First-principles data

- InNTiZr [No. 164]: r2SCAN meta-GGA states at the Fermi level 0.43 per eV per atom
- In2La3Rh4 [No. 12]: r2SCAN meta-GGA states at the Fermi level 0.60 per eV per atom